Computed values

r2SCAN+rVV10 predicts that La8SnBi4Te3 (space group R-3m) has an absorption cross section per unit volume of a small sphere in water from 400 to 700 nm of 11 μm²/μm³ and an absorption cross section per unit volume of a small sphere in water from 700 to 1350 nm of 6.1 μm²/μm³.
r²SCAN predicts that Lu5Si3 (space group P63/mcm) has an absorption cross section per unit volume of a small sphere in water from 400 to 700 nm of 14 μm²/μm³ and an absorption cross section per unit volume of a small sphere in water from 700 to 1350 nm of 4.7 μm²/μm³.
r²SCAN gives tetragonal PbPd2O4 (space group I41/a, no. 88) an absorption cross section per unit volume of a small sphere in water from 400 to 700 nm of 17 μm²/μm³ and an absorption cross section per unit volume of a small sphere in water from 700 to 1350 nm of 3.3 μm²/μm³.
r²SCAN gives monoclinic Ca2Ag3Au (space group Cm, no. 8) an absorption cross section per unit volume of a small sphere in water from 400 to 700 nm of 32 μm²/μm³ and an absorption cross section per unit volume of a small sphere in water from 700 to 1350 nm of 6.9 μm²/μm³.
r²SCAN predicts that rhombohedral BaSrSn6 (space group R-3m, no. 166) has an absorption cross section per unit volume of a small sphere in water from 400 to 700 nm of 12 μm²/μm³ and an absorption cross section per unit volume of a small sphere in water from 700 to 1350 nm of 3.7 μm²/μm³.
r²SCAN gives orthorhombic Ba2ZnSn3 (space group Pmm2, no. 25) an absorption cross section per unit volume of a small sphere in water from 400 to 700 nm of 14 μm²/μm³ and an absorption cross section per unit volume of a small sphere in water from 700 to 1350 nm of 7.7 μm²/μm³.
r²SCAN predicts that tetragonal CaSc2 (space group P4/nmm, no. 129) has an absorption cross section per unit volume of a small sphere in water from 400 to 700 nm of 35 μm²/μm³ and an absorption cross section per unit volume of a small sphere in water from 700 to 1350 nm of 6.3 μm²/μm³.
r²SCAN predicts that rhombohedral Ir3Pt (space group R-3m, no. 166) has an absorption cross section per unit volume of a small sphere in water from 400 to 700 nm of 7.6 μm²/μm³ and an absorption cross section per unit volume of a small sphere in water from 700 to 1350 nm of 1.6 μm²/μm³.
r²SCAN gives cubic V2WCr (space group F-43m, no. 216) an absorption cross section per unit volume of a small sphere in water from 400 to 700 nm of 10 μm²/μm³ and an absorption cross section per unit volume of a small sphere in water from 700 to 1350 nm of 4.6 μm²/μm³.
r2SCAN+rVV10 predicts that monoclinic Ra3Mg2Sb4 (space group C2/m, no. 12) has an absorption cross section per unit volume of a small sphere in water from 400 to 700 nm of 6.5 μm²/μm³ and an absorption cross section per unit volume of a small sphere in water from 700 to 1350 nm of 1.0 μm²/μm³.
r²SCAN predicts that monoclinic Ca2LaNi2 (space group C2/c, no. 15) has an absorption cross section per unit volume of a small sphere in water from 400 to 700 nm of 21 μm²/μm³ and an absorption cross section per unit volume of a small sphere in water from 700 to 1350 nm of 6.2 μm²/μm³.
r²SCAN predicts that SrMnFeC2 (space group I-4m2) has an absorption cross section per unit volume of a small sphere in water from 400 to 700 nm of 19 μm²/μm³ and an absorption cross section per unit volume of a small sphere in water from 700 to 1350 nm of 5.7 μm²/μm³.
r2SCAN+rVV10 gives tetragonal Mg2RhBi2 (space group I41/amd, no. 141) an absorption cross section per unit volume of a small sphere in water from 400 to 700 nm of 19 μm²/μm³ and an absorption cross section per unit volume of a small sphere in water from 700 to 1350 nm of 5.7 μm²/μm³.
r²SCAN gives TiPt3Al (space group C2/c) an absorption cross section per unit volume of a small sphere in water from 400 to 700 nm of 12 μm²/μm³ and an absorption cross section per unit volume of a small sphere in water from 700 to 1350 nm of 4.5 μm²/μm³.
r²SCAN predicts that HfZrNi2Cu2In2 (space group P-4m2) has an absorption cross section per unit volume of a small sphere in water from 400 to 700 nm of 13 μm²/μm³ and an absorption cross section per unit volume of a small sphere in water from 700 to 1350 nm of 5.6 μm²/μm³.
r²SCAN predicts that cubic HfWZn4 (space group F-43m, no. 216) has an absorption cross section per unit volume of a small sphere in water from 400 to 700 nm of 12 μm²/μm³ and an absorption cross section per unit volume of a small sphere in water from 700 to 1350 nm of 5.7 μm²/μm³.
r²SCAN predicts that SrIr4Ga6 (space group P-6m2) has an absorption cross section per unit volume of a small sphere in water from 400 to 700 nm of 17 μm²/μm³ and an absorption cross section per unit volume of a small sphere in water from 700 to 1350 nm of 4.0 μm²/μm³.
r²SCAN gives orthorhombic BaRh5Sb2 (space group Immm, no. 71) an absorption cross section per unit volume of a small sphere in water from 400 to 700 nm of 19 μm²/μm³ and an absorption cross section per unit volume of a small sphere in water from 700 to 1350 nm of 4.5 μm²/μm³.
r²SCAN gives tetragonal CaCoRhSi2 (space group I-4m2, no. 119) an absorption cross section per unit volume of a small sphere in water from 400 to 700 nm of 18 μm²/μm³ and an absorption cross section per unit volume of a small sphere in water from 700 to 1350 nm of 6.7 μm²/μm³.
r²SCAN gives Ca3Cu4Al2 (space group C2/m) an absorption cross section per unit volume of a small sphere in water from 400 to 700 nm of 34 μm²/μm³ and an absorption cross section per unit volume of a small sphere in water from 700 to 1350 nm of 5.3 μm²/μm³.
r2SCAN+rVV10 predicts that Pt2InTe3 (space group P-3m1) has an absorption cross section per unit volume of a small sphere in water from 400 to 700 nm of 14 μm²/μm³ and an absorption cross section per unit volume of a small sphere in water from 700 to 1350 nm of 4.3 μm²/μm³.
r²SCAN predicts that tetragonal Fe3Rh2 (space group I4/mmm, no. 139) has an absorption cross section per unit volume of a small sphere in water from 400 to 700 nm of 11 μm²/μm³ and an absorption cross section per unit volume of a small sphere in water from 700 to 1350 nm of 5.4 μm²/μm³.
r²SCAN gives Sr2Rh5As4 (space group Fmmm) an absorption cross section per unit volume of a small sphere in water from 400 to 700 nm of 18 μm²/μm³ and an absorption cross section per unit volume of a small sphere in water from 700 to 1350 nm of 7.2 μm²/μm³.
r²SCAN predicts that monoclinic MgPdZn3 (space group P21/m, no. 11) has an absorption cross section per unit volume of a small sphere in water from 400 to 700 nm of 15 μm²/μm³ and an absorption cross section per unit volume of a small sphere in water from 700 to 1350 nm of 2.6 μm²/μm³.